Computed values

At the DFT (PBEsol) level, Fe8Pt [I4/mmm] shows a conventional cell volume (Z = 2) of 210.0 Å³.

At the r2SCAN meta-GGA level, TiV5C6 [C2/m] shows a volume of the unit cell (Z = 2) of 217.9 Å³.

According to DFT (PBEsol), SrAg6F8 [R-3] (remark: doubtful: it relaxed to a cell whose proportions differ from the given one's by over 8%) has a cell volume (hexagonal axes, Z = 3) of 685.1 Å³.

According to r2SCAN meta-GGA, Sr2Y2Cu2O7 [Ima2] has a unit cell volume of 703.0 Å³, a number of formula units Z of 4 and a volume per atom of 13.52 Å³.